Computed values

## orthorhombic IMnSe (No. 59)
r2SCAN+rVV10 results
net magnetic moment μ: 1.33 μ_B/atom

## orthorhombic BiCa₂O₆V (No. 36)
an optimally tuned hybrid (PBE-based, with a spin-orbit correction) results
theoretical band gap indirectness (E_dir − Eg) from the optimally tuned hybrid: 0.03 eV

## CoAl2S4 (I41/amd), As substituting for S, 1 in 16
r²SCAN results
remark: not the ground state; doubtful: the moment doesn't fit the electron count, so bands are partly filled on this k-mesh
net spin magnetisation per cell: 11.23 μ_B
maximum site-projected spin moment: 2.433 μ_B

## η-carbide CCo₃Mo₃
PBEsol+DMFT at 600 K with a fixed double counting, paramagnetic results
energy gap from paramagnetic DMFT: 0.0 eV
ratio of the DMFT effective mass to the band mass: 1.47
coefficient of the T-linear electronic heat capacity per formula unit in DMFT: 41.3 mJ/(mol K²)
largest unscreened (instantaneous) local moment along one axis within DMFT: 1.77 μ_B
DMFT long-time local moment along one axis in the paramagnetic state, maximum over sites: 0.47 μ_B

## rhombohedral O₆SnSr₄ (No. 167), at 300 K
r²SCAN results
median phonon mean free path for heat conduction: 22 nm
median vg (heat carriers): 2.8 km s⁻¹
median phonon lifetime (heat-carrying modes): 6.4 ps

## tetragonal MgRh₂Si (No. 123)
r²SCAN results
DOS at the Fermi level: 0.38 per eV per atom

## Pb2TiBiSe6 (R-3)
r²SCAN results
formation enthalpy: -0.62 eV per atom

## triclinic Au₂F₈Sn (No. 2)
r2SCAN+rVV10 results
K0: 35 GPa

## ScIr₂/AlGaN₂(101̄0) interface
r²SCAN results
interfacial energy σ: 1.10 J m-2

## tetragonal B₂GaIr₅Y₂ (No. 127)
r²SCAN results
mean atomic volume: 14.3 Å^3/atom

## ZrAsO4 (Cm)
r²SCAN results
vibrational free energy at 50 K: 71 meV per atom
vibrational free energy at 100 K: 70 meV per atom
vibrational free energy at 200 K: 60 meV per atom
vibrational free energy at 298 K: 43 meV per atom
vibrational free energy at 600 K: -43 meV per atom
vibrational free energy at 1000 K: -212 meV per atom

## orthorhombic BaMnS₃Sr (No. 62), at 300 K
r2SCAN+rVV10 results
κL along a in a single 100 nm grain: 1.7 W/(m·K)
grain-interior phonon thermal conductivity parallel to b at 100 nm grain size: 2.4 W/(m·K)
lattice thermal conductivity along the c axis within a single 100 nm grain: 1.3 W/(m·K)

## monoclinic BF₅Mg (No. 15), holes
HSE06 + spin-orbit coupling results
remark: The holes are so heavy that they may hop rather than move in bands, which the calculation assumes
absolute Seebeck coefficient S(T = 300 K) at doping level N = 1e+18 cm⁻³: 852 uV/K
absolute Seebeck coefficient S(T = 300 K) at doping level N = 1e+19 cm⁻³: 654 uV/K
absolute Seebeck coefficient S(T = 300 K) at doping level N = 1e+20 cm⁻³: 455 uV/K
absolute Seebeck coefficient S(T = 300 K) at doping level N = 1e+21 cm⁻³: 256 uV/K

## tetragonal HfTa₂Zn₃ (No. 123)
HSE results
formation enthalpy: 0.07 eV per atom

## RbBaNbSe4 (P21/m)
r2SCAN+rVV10 shifted to the HSE06 gap results
theoretical absorption onset relative to the band gap: 0.27 eV
energy at which direct absorption first reaches 10 per micrometre: 2.94 eV
coefficient of direct absorption for 589 nm light: 0.00 per μm
photovoltaic efficiency limit of a 0.5 μm film from direct optical transitions: 6.9 %

## trigonal BiO₆RuTi (No. 149)
r²SCAN results
theoretical bandgap energy: 0.73 eV

## tetragonal CoInRhTi (No. 119)
PBEsol+DMFT results
max. long-lived d moment (PM state): 0.662 μ_B
maximum equal-time d-shell moment: 1.563 μ_B
m*/m_band: 1.939

## rhombohedral CdGa₄P₄S (No. 160)
r²SCAN results
net magnetic moment μ: 0.00 μ_B/atom

## monoclinic GaLa₂N₃ (No. 15), Ga-on-N antisite, site 4e at 0 0.99 0.25
r2SCAN with HSE06 band edges results
remark: further charges may be stable
luminescence band width at room temperature for capture of a hole by the defect with charge +1: 0.42 eV

## Pd5Au2Ga (I4/mmm)
r²SCAN results
fractional change in magnetic moment per fractional change in volume: 3.86
inverse volume compressibility: 171 GPa

## skippenite (Bi₂Se₂Te), +0.75% biaxial strain in the (0001) plane
PET-OMat-S+D3(BJ) (machine-learned potential) results
strain energy Es: 0.696 meV per atom
⟨σ∥⟩ (tension positive): 0.464 GPa

## RbV3O8 (P21/m)
r²SCAN results
4p orbital population per Rb atom (occupied states): 6.0
occupied Rb 4p band centre relative to the VBM: -8.01 eV
3d orbital population per V atom (occupied states): 2.9
occupied V 3d band centre relative to the VBM: -3.14 eV
2p orbital population per O atom (occupied states): 4.7
occupied O 2p band centre relative to the VBM: -2.22 eV

## hexagonal AgPSr (No. 194)
r2SCAN + spin-orbit coupling results
remark: The undoped crystal's own electrons and holes change the coefficient by 10 μV/K or more up to 10¹⁸ per cm³ at 600 K and up to 10¹⁹ at 900 K, and the second set's often at heavier doping and lower temperature too. Those values hang on the gap, and on giving electrons and holes the same relaxation time. r2SCAN usually makes a gap too narrow. HSE06 gives these bands a gap of 0.89 eV
Seebeck coefficient along a at zero doping and T = 300 K: 467 uV/K
Seebeck coefficient along a at zero doping and T = 600 K: 266 uV/K
Seebeck coefficient along a at zero doping and T = 900 K: 185 uV/K

## Ti₃Pb on top of a-ZrO₂
r2SCAN with HSE06 band edges results
remark: a learned potential made the glass; doubtful
Schottky barrier Φp: 4.152 eV